[DFT (r2SCAN)] SrIr4In2Ge4 (#121), (100) face (remark: may be polar): surface energy = 1.4 J/m^2
[DFT (r2SCAN)] half-Heusler TiPtGe (#216), (110) face: surface energy = 2.1 J/m^2
[DFT (r2SCAN)] PtGe2 (#58), (110) face, top layer Ge, then Ge and 2 Pt: surface energy = 1.0 J/m^2
[DFT (r2SCAN)] full-Heusler Fe2TaAl (Fm-3m), (210) surface, no spin: surface energy = 3.6 J/m^2
[r²SCAN+rVV10] BS (#194), (0001) face: surface energy = 0.1 J/m^2
[r²SCAN+rVV10] zinc-blende AgI, (100) face: surface energy = 0.2 J/m^2
[DFT (r2SCAN)] Ca2SiO4 (#122), (101) face (remark: may be polar): surface energy = 1.5 J/m^2
[r²SCAN+rVV10] Fe2P2O7 (#14), (010) face, slab thickness = 9.8 Å: surface energy = 0.8 J/m^2
[MACE-MPA-0 (machine-learned potential)] Ti7Co6 (#166), (10-11) face, slab thickness = 8.3 Å: surface energy = 2.3 J/m^2
[DFT (r2SCAN)] TlMoO2(PO4) (#70), (010) face: surface energy = 0.4 J/m^2
[DFT (r2SCAN)] GaSi3C3N (#6), (001) face (remark: may be polar): surface energy = 2.5 J/m^2
[DFT (r2SCAN)] CaSiTeO6 (#149), (11-22) face, top layer O, then O: surface energy = 1.2 J/m^2
[DFT (r2SCAN)] NaGaGeO4 (#33), (100) face: surface energy = 0.9 J/m^2
[r²SCAN+U] CaLa2MoO6 (#14), (010) face, top layer O, then O and LaO: surface energy = 1.1 J/m^2
[DFT (r2SCAN)] Mn3Zn11 (#71), (011) face (remark: perhaps lowered by a distortion): surface energy = 1.1 J/m^2
[vdW-DF-C09] MgPd3P (#11), (010) face, slab thickness = 3.9 Å (remark: doubtful: it includes the strain energy of another functional's geometry): surface energy = 1.4 J/m^2